{"formula": "chalcopyrite BeSiN₂", "sg": "I4̄2d, No. 122", "xc": "DFT (r2SCAN)", "modulus of elasticity in shear [GPa]": 188.4, "elastic modulus (E) [GPa]": 447}
{"formula": "Ti₆MoAl₅", "sg": "Cmmm, No. 65", "xc": "DFT (r2SCAN)", "logarithmic volume derivative of the magnetic moment": 9.14, "bulk modulus (K) [GPa]": 129}
{"formula": "TlGeSe₃", "sg": "P1̄, No. 2", "xc": "DFT (r2SCAN)", "crystallographic density Dx [g/cc]": 5.66, "ΔE vs. competing phases [meV/atom]": 49, "atomisation energy per atom [eV atom⁻¹]": 3.04}
{"formula": "Y₂RhIrGa", "sg": "Imm2, No. 44", "xc": "DFT (r2SCAN)", "per-atom electron population of the occupied Y(4d) states": 1.9, "occupied Y 4d band center relative to the Fermi level [eV]": -2.63, "per-atom electron population of the occupied Rh(4d) states": 8.4, "occupied Rh 4d band center relative to the Fermi level [eV]": -2.57, "per-atom electron population of the occupied Ir(5d) states": 8.1, "occupied Ir 5d band center relative to the Fermi level [eV]": -2.75}